Calculated properties

r²SCAN predicts that Ba1 Cu1 Ga4 Pt2 in R-3m has an energy above hull of 100 meV/atom, a cohesive energy of 4.15 eV/atom, a states at Fermi level of 0.40 per eV per atom, an unenhanced Sommerfeld coefficient of 7.52 mJ/(mol K²), a density of 9.38 g/cm³ and a formation energy with spin-orbit coupling of -0.553 eV/atom.